Simulation summary

Compound & Space group & Case & Functional & Remark & Result \\
\hline
Ga2TaTe5 & P-1, No. 2 & - & r²SCAN+rVV10 & - & energy of formation -0.36 eV per atom \\
RhGa3 & P42/mnm & - & r²SCAN+SOC & The undoped crystal's own electrons and holes change the coefficient by 10 μV/K or more up to 10²¹ per cm³ at 300 K, up to 10²¹ at 600 K and up to 10²¹ at 900 K, and the second set's often at heavier doping and lower temperature too. Those values, of which some even have their sign reversed, hang on the overlap, and on giving electrons and holes the same relaxation time. HSE06 gives these bands no gap & undoped Seebeck coefficient (a, 300 K) -25 μV/K; undoped Seebeck coefficient (a, 600 K) -47 μV/K; undoped Seebeck coefficient (a, 900 K) -64 μV/K; undoped Seebeck coefficient (c, 300 K) 26 μV/K; undoped Seebeck coefficient (c, 600 K) 40 μV/K; undoped Seebeck coefficient (c, 900 K) 38 μV/K \\
InSiTe3 & C2/m, No. 12 & - & r²SCAN+rVV10 & - & electrons per atom (filled shells, Te 5p) 4.2; band centre from the valence band top (filled shells, Te 5p) -2.20 eV \\
ScAuIn & P-62c, No. 190 & - & r2SCAN & - & states at the Fermi level 0.28 per eV per atom \\
C6H2Cl4InN2S4 & Cmcm & - & r²SCAN+rVV10 & - & mean Bader charge (In) 1.77 e; mean Bader charge (C) -0.10 e; mean Bader charge (N) -1.40 e; mean Bader charge (H) 0.15 e; mean Bader charge (S) 0.97 e; mean Bader charge (Cl) -0.64 e \\
ThBiSb & P4/nmm, No. 129 & - & r²SCAN+rVV10 & - & net moment 0.00 μB per atom \\
RbCoSeCl6 & P1, No. 1 & - & r²SCAN+U+rVV10 shifted to the HSE06 gap & - & calculated onset above band gap 0.12 eV; onset of direct absorption at 10 per μm 1.74 eV; efficiency of an ideal solar cell 0.5 μm thick by direct absorption 18.3 % \\
YLuBiO2 & Cmmm & 1 + 1 superlattice & r2SCAN & - & calculated band gap 0.00 eV \\
AuGeTe & Pmn21, No. 31 & - & r²SCAN+rVV10 & - & exfoliation energy 23.4 meV/Å²; exfoliation energy 71 meV/atom; layer states at Fermi level 0.29 per eV per atom; layer work function 4.74 eV; layer thickness between outermost nuclei 5.75 Å \\
Ba4Au2BiSb & P4/mmm, No. 123 & - & r²SCAN+rVV10 & - & net moment 0.00 μB per atom \\
YAuTe2 & P-3m1, No. 164 & - & HSE06 & - & calculated smallest direct gap 1.072 eV \\
PrLuO3 perovskite & - & - & r2SCAN & - & vibrational free energy (50 K) 53 meV/atom; vibrational free energy (100 K) 50 meV/atom; vibrational free energy (200 K) 37 meV/atom; vibrational free energy (298 K) 16 meV/atom; vibrational free energy (600 K) -88 meV/atom; vibrational free energy (1000 K) -283 meV/atom \\